DFT results

r2SCAN with HSE06 band edges gives the N_O defect in BaGeSi3O9 (P-6c2) (on the crystallographic 6k site with (x, y, z) = (0.41, 0.26, 0.25)) an emission FWHM at 300 K for electron capture in charge state 0 of 0.84 eV.
DFT-r2SCAN predicts that BaMn3O6 (C2/m) has an E_form of -2.3 eV per atom.
DFT-r2SCAN predicts that Al2MoN4 (I-42d) has a bulk modulus B_0 of 188 GPa.
DFT-HSE06 predicts that Cr2Se2ClI (Pmm2) has a maximum site-projected spin moment of 3.137 μ_B.
r2SCAN+rVV10 predicts that BaIn2Se4 (I422) (at 600 K) has a phonon frequency below which 50% of the heat is carried for a grain size of 100 nm of 40 cm⁻¹ and a phonon frequency below which 90% of the heat is carried for a grain size of 100 nm of 90 cm⁻¹.
r2SCAN+rVV10+SOC gives the In_Ag defect (next to 5 Ag and 7 Au) in Au7Ag5 (C2/m) (1 out of 15) (remark: doubtful) a N(E) within ~0.4 eV of E_F of 0.244 states/eV per atom.
DFT-r2SCAN gives TlLa2FeO6 (P21/c) a Néel transition temperature of 53 K, a magnetic ordering temperature in the mean-field approximation of 98 K, a Curie-Weiss temperature θ_CW of -195 K, a bandwidth of the spin-wave dispersion of 17 meV and a fastest spin-wave speed of 11 km/s.
r2SCAN+rVV10 gives LaYAs (I4/mmm) an EFG tensor eigenvalue V_zz for La of -25.1 ×10²¹ V/m², a quadrupole asymmetry parameter for lanthanum of 0.35, a La quadrupolar coupling magnitude of 125 MHz, a highest NQR transition frequency for La of 26.4 MHz, an EFG tensor eigenvalue V_zz for Y of -4.46 ×10²¹ V/m² and a quadrupole asymmetry parameter for yttrium of 0.00.